Calculated properties

At the hybrid DFT (HSE06) level, perovskite CrScO₃ shows a unit cell volume (Z = 4) of 198.0 Å³.
According to DFT (r2SCAN), TiZrC (R3m) has a unit cell volume (hexagonal axes) of 136.5 Å³ and a number of atoms in the cell of 9.
According to DFT (PBEsol), ZrTiCu (Cmmm) has a unit cell volume of 201.9 Å³, a number of formula units Z of 4 and a volume per atom of 16.83 Å³.
According to DFT (r2SCAN), MgHfF6 (Fm-3m) has a unit cell volume (Z = 4) of 503.0 Å³.
According to r2SCAN+D3(BJ), VTaHfSi₆ (P2) has a unit cell volume (Z = 1) of 126.8 Å³ and a volume per atom of 14.08 Å³.
According to DFT (r2SCAN), Rb2BiTeO6 (R-3m) has a unit cell volume (hexagonal axes, 60 atoms) of 990.6 Å³.
According to PET-MAD-S 1.6+D3(BJ) (machine-learned potential), CsKTi2O12I2 (C2) has a unit cell volume of 591.5 Å³ and a number of formula units Z of 2.
According to DFT (r2SCAN), Mn2VCo6Ge3 (Immm) has a unit cell volume of 279.4 Å³ and a number of atoms in the cell of 24.